Calculated properties

When tetragonal RhSr2H4 (space group No. 139) is calculated with DFT (r2SCAN), the magnetic moment per atom is 0.0 μB per atom.
When monoclinic CuAgO2 (space group No. 12) is calculated with DFT-PBEsol, the magnetic moment per atom is 0.0 μB per atom.
We ran r²SCAN+rVV10 on tetragonal SnRb2Te5 (space group No. 140) and found that its magnetic moment per atom is 0.0 μB per atom.
We ran hybrid DFT (HSE06) on monoclinic BeCu3LuS4 (space group No. 7) and found that its magnetic moment per atom is 0.0 μB per atom.
We ran r²SCAN+rVV10 on K3SbSe3 (space group P213) and found that its magnetic moment per atom is 0.0 μB per atom.
We ran r²SCAN+D4 on ZrNb2Te6 (space group P-31m) (remark: the magnetic order is undecided) and found that its magnetic moment per atom is 0.0 μB per atom.
We ran DFT-PBE on Zr2CH2 (space group P-3m1) and found that its magnetic moment per atom is 0.0 μB per atom.
We ran DFT (r2SCAN) on trigonal Y2O2Se (space group No. 164) and found that its magnetic moment per atom is 0.0 μB per atom.
We ran r²SCAN+rVV10 on rhombohedral CdLaKTe3 (space group No. 160) and found that its magnetic moment per atom is 0.0 μB per atom.
We ran DFT (r2SCAN) on cubic Pd12BaB4 (space group No. 204) and found that its magnetic moment per atom is 0.0 μB per atom.
We ran r²SCAN+U on BiCrO3 (space group Pnma) and found that its magnetic moment per atom is 0.0 μB per atom. As measured, BiCrO3 (C2/c) has a saturation moment per atom of 0.01 μB (in a saturating field, approximate weak net moment of antiferromagnet, below 120 K).
We ran DFT (r2SCAN) on tetragonal Fe3CoBa4O11 (space group No. 123) and found that its magnetic moment per atom is 0.9 μB per atom.
When tetragonal NdLiO2 (space group No. 115) is calculated with DFT (r2SCAN) (remark: 4f moments left out), the magnetic moment per atom is 0.0 μB per atom.
We ran DFT (r2SCAN) on Mg2ZnO3 (space group Immm) and found that its magnetic moment per atom is 0.0 μB per atom.
When hexagonal Bi3Ti5 (space group No. 193) is calculated with DFT-PBEsol (remark: the magnetic order is undecided), the magnetic moment per atom is 0.1 μB per atom.
When cubic Ca3CTe (space group No. 221) is calculated with DFT (r2SCAN), the magnetic moment per atom is 0.0 μB per atom.